Computed values

| Formula | Symmetry | Theory | Result |
|---|---|---|---|
| Na6(SO4)2S | Fm-3m | r2SCAN+rVV10 | unit cell volume 960.2 Å³; number of formula units Z 4 |
| monoclinic InGa3Al2P6 | No. 6 | GFN1-xTB (tight binding) | unit cell volume 270.4 Å³; number of atoms in the cell 12 |
| monoclinic AgAuSn8 | No. 13 | PET-OMAD-S (machine-learned potential) | unit cell volume (20 atoms) 496.3 Å³ |
| hexagonal Sc3CoIn | No. 194 | MACE-MPA-0 (machine-learned potential) | unit cell volume (10 atoms) 208.6 Å³ |